DFT results

monoclinic beryllium hexaaluminate (BeAl6O10) [P21/c] was studied in LAK, where its unit cell volume (136 atoms) equals 1187 Å³.
BaZr2Ti4O13 [C2/m] was studied in r2SCANh, where its unit cell volume (Z = 2) equals 554.4 Å³.
hexagonal As2Mg4Se [P-6m2] was studied in PBEsol, where its unit cell volume (7 atoms) equals 189.5 Å³.
orthorhombic PtSn4 [Ccce] was studied in PET-OMat-S (machine-learned potential), where its unit cell volume (20 atoms) equals 496.8 Å³ and its volume per atom equals 24.84 Å³.
rhombohedral BiFeMg2O6 [R3] was studied in r2SCAN+rVV10, where its unit cell volume (hexagonal axes) equals 333.0 Å³ and its number of formula units Z equals 3.
orthorhombic O4SnZr [Cmmm] was studied in HSE06+D3, where its unit cell volume (Z = 2) equals 146.5 Å³.
Within PBEsol, cubic Co3FeSn4 [Im-3m] is found to have a unit cell volume (16 atoms) of 239.6 Å³.
orthorhombic AlCu3 [Pmmn] was studied in r2SCAN, where its unit cell volume (8 atoms) equals 96.47 Å³ and its volume per atom equals 12.06 Å³.
triclinic Hf2Nb3S12V3 [P1] was studied in PBEsol, where its unit cell volume equals 387.1 Å³ and its number of formula units Z equals 1.
Hg2ZnTe3 [Immm] was studied in SevenNet-0 (machine-learned potential), where its unit cell volume (Z = 2) equals 331.0 Å³.
Within HSE06, CsCl-type RuZr is found to have a unit cell volume of 34.28 Å³ and a number of formula units Z of 1.
Within LDA, trigonal Al3GaN6Y2 [P3m1] is found to have a unit cell volume of 123.0 Å³, a number of formula units Z of 1 and a volume per atom of 10.25 Å³.
tetragonal Bi2MgSn [I-42d] was studied in PBEsol, where its unit cell volume equals 596.7 Å³ and its number of formula units Z equals 4.
Ba3FeO5 [Pnma] was studied in r2SCAN+U, where its unit cell volume equals 632.2 Å³ and its number of atoms in the cell equals 36.
Within TPSS, rhombohedral AsCdSeTl [R3m] is found to have a unit cell volume (hexagonal axes) of 370.9 Å³ and a number of formula units Z of 3.
Within PET-OMAD-S+D3(BJ) (machine-learned potential), BiSbTe3 [C2/m] is found to have a unit cell volume (Z = 4) of 612.2 Å³.
Within MACE-MPA-0 (machine-learned potential), orthorhombic Mg3SSeTe [Imm2] is found to have a unit cell volume of 336.6 Å³ and a number of formula units Z of 2.
Within r2SCAN, orthorhombic NiPTi [Pnma] is found to have a unit cell volume (Z = 4) of 147.7 Å³.
orthorhombic B7Ho3Re [Cmcm] was studied in r2SCAN, where its unit cell volume equals 513.5 Å³, its number of formula units Z equals 4 and its volume per atom equals 11.67 Å³.
Within r2SCAN+rVV10, rhombohedral Br5LiNa4 [R-3m] is found to have a unit cell volume (hexagonal axes) of 736.2 Å³, a number of formula units Z of 3 and a volume per atom of 24.54 Å³.
hexagonal Lu3Rh9Si2Sn3 [P-62m] was studied in r2SCAN, where its unit cell volume (17 atoms) equals 280.7 Å³.
Within PBEsol, trigonal BaBeHP [P3m1] is found to have a unit cell volume of 67.34 Å³ and a number of formula units Z of 1.
Within r2SCAN, tetragonal GaO2Tl [I-42d] is found to have a unit cell volume (16 atoms) of 255.7 Å³ and a volume per atom of 15.98 Å³.
orthorhombic Hf2NTi [Cmmm] was studied in r2SCAN+SOC, where its unit cell volume equals 130.9 Å³ and its number of formula units Z equals 2.